DFT results

ZrAgAuIn [No. 216] by r2SCAN => nearest neighbours (Ag–In) 2.93 Å, nearest neighbours (Au–In) 2.93 Å, nearest neighbours (Zr–Ag) 2.93 Å
Sc10Si3Sb3 [P-62m] by r2SCAN => nearest neighbours (Sc–Si) 2.76 Å, nearest neighbours (Sc–Sc) 2.80 Å, nearest neighbours (Sc–Sb) 2.81 Å
Sc3Zr3CuTe2 [No. 189] by r2SCAN => nearest neighbours (Zr–Cu) 2.65 Å, nearest neighbours (Zr–Te) 3.02 Å, nearest neighbours (Sc–Te) 3.04 Å
La2CoNi3 [R-3m] by r2SCAN => nearest neighbours (Ni–Ni) 2.58 Å, nearest neighbours (Co–Ni) 2.59 Å, nearest neighbours (La–Co) 3.03 Å
LaZrNi2 [P4/mmm] by r2SCAN => nearest neighbours (Zr–Ni) 2.68 Å, nearest neighbours (La–Ni) 3.19 Å
Mn3CrS6 [No. 148] by r2SCAN => nearest neighbours (Mn–S) 2.40 Å, nearest neighbours (Cr–S) 2.43 Å
V6PtAl [Pm-3] by r2SCAN => nearest neighbours (V–V) 2.38 Å, nearest neighbours (V–Al) 2.67 Å, nearest neighbours (V–Pt) 2.67 Å
C14H12N4 [No. 2] by r²SCAN+rVV10 => nearest neighbours (H–N) 1.02 Å, nearest neighbours (C–H) 1.08 Å, nearest neighbours (C–N) 1.16 Å, nearest neighbours (C–C) 1.38 Å
Ta2Ru5SiB2 [No. 127] by r2SCAN => nearest neighbours (Ru–B) 2.17 Å, nearest neighbours (Ru–Si) 2.52 Å, nearest neighbours (Ta–B) 2.58 Å
BaSnS3 [Pnma] by r²SCAN+rVV10 => nearest neighbours (Sn–S) 2.45 Å, nearest neighbours (Ba–S) 3.17 Å
La2YMgN [No. 123] by r²SCAN+rVV10 => nearest neighbours (Y–N) 2.38 Å, nearest neighbours (La–N) 2.61 Å, nearest neighbours (La–Mg) 3.54 Å
Sr2Au3Sb [No. 69] by r2SCAN => nearest neighbours (Au–Sb) 2.74 Å, nearest neighbours (Au–Au) 2.75 Å, nearest neighbours (Sr–Au) 3.36 Å
SrBi2B4O10 [No. 2] by r2SCAN => nearest neighbours (B–O) 1.34 Å, nearest neighbours (Bi–O) 2.11 Å, nearest neighbours (Sr–O) 2.53 Å
Mn2F7 [No. 15] by r²SCAN+U+rVV10 => nearest neighbours (Mn–F) 1.72 Å
Nb12Rh3Ir [Pmmm] by r2SCAN => nearest neighbours (Nb–Nb) 2.57 Å, nearest neighbours (Nb–Ir) 2.87 Å, nearest neighbours (Nb–Rh) 2.87 Å
MnSb4 [No. 12] by r²SCAN+rVV10 => nearest neighbours (Mn–Sb) 2.74 Å
Zn(OH)F [No. 62] by r2SCAN => nearest neighbours (O–H) 0.97 Å, nearest neighbours (H–F) 1.89 Å, nearest neighbours (Zn–O) 2.03 Å
Ba2Pt4AuAs3 [No. 115] by r2SCAN => nearest neighbours (Pt–As) 2.49 Å, nearest neighbours (Pt–Au) 2.67 Å, nearest neighbours (Ba–Au) 3.38 Å
Zn2TaN3 [No. 36] by r2SCAN => nearest neighbours (Ta–N) 1.91 Å, nearest neighbours (Zn–N) 2.01 Å
Pd3Pt2Au [No. 123] by r2SCAN => nearest neighbours (Pd–Pt) 2.76 Å, nearest neighbours (Au–Au) 2.79 Å
C14H15FeNO2 [No. 4] by r²SCAN+rVV10 => nearest neighbours (H–O) 0.99 Å, nearest neighbours (H–C) 1.08 Å, nearest neighbours (N–C) 1.28 Å, nearest neighbours (C–O) 1.35 Å, nearest neighbours (C–C) 1.42 Å, nearest neighbours (Fe–C) 2.02 Å
YMg16Al12 [No. 217] by r2SCAN => nearest neighbours (Al–Al) 2.68 Å, nearest neighbours (Mg–Al) 2.84 Å, nearest neighbours (Mg–Mg) 3.01 Å, nearest neighbours (Y–Al) 3.20 Å
Hf2Zr3Zn [No. 123] by r2SCAN => nearest neighbours (Zr–Zn) 2.92 Å, nearest neighbours (Hf–Zr) 3.14 Å
ordered Ta0.5Nb0.5Au [No. 35] by r2SCAN => nearest neighbours (Ta–Au) 2.82 Å, nearest neighbours (Nb–Au) 2.85 Å
La4CS3 [P2/c] by r2SCAN => nearest neighbours (La–C) 2.66 Å, nearest neighbours (La–S) 2.90 Å
HgCrMoF6 [No. 163] by r²SCAN+U => nearest neighbours (Cr–F) 1.92 Å, nearest neighbours (Mo–F) 2.08 Å, nearest neighbours (Hg–F) 3.49 Å
TlPb5Cl11 [No. 12] by r²SCAN+rVV10 => nearest neighbours (Pb–Cl) 2.82 Å, nearest neighbours (Tl–Cl) 3.52 Å
Sr2CaSi2 [No. 127] by r2SCAN => nearest neighbours (Si–Si) 2.40 Å, nearest neighbours (Ca–Si) 3.22 Å, nearest neighbours (Sr–Si) 3.31 Å
Hg4MnTe5 [I-4] by r²SCAN+rVV10 => nearest neighbours (Mn–Te) 2.71 Å, nearest neighbours (Hg–Te) 2.82 Å
Ba2Ga3Al [Cm] by r2SCAN => nearest neighbours (Ga–Al) 2.75 Å, nearest neighbours (Ga–Ga) 2.78 Å, nearest neighbours (Ba–Ga) 3.29 Å
β-ReCl4 [No. 13] by r²SCAN+rVV10 => nearest neighbours (Re–Cl) 2.27 Å
AcMn2I8 [No. 12] by r²SCAN+U+rVV10 => nearest neighbours (Mn–I) 2.68 Å, nearest neighbours (Ac–I) 3.27 Å